| formula | symmetry | theory | result |
|---|---|---|---|
| β-O | R-3m | optB88-vdW | conventional cell volume (hexagonal axes, 6 atoms) 83.14 Å³ |
| CoNiPt2Se8 | P1 | rVV10 | conventional cell volume 488.1 Å³; number of atoms in the cell 24 |
| ZnSiO3 | C2/m | MACE-MPA-0 (machine-learned potential) | conventional cell volume 197.8 Å³; number of atoms in the cell 20 |
| Pb2Nb2O7 | C2/m | GGA-PBEsol | conventional cell volume 393.9 Å³; number of atoms in the cell 22; volume per atom 17.91 Å³ |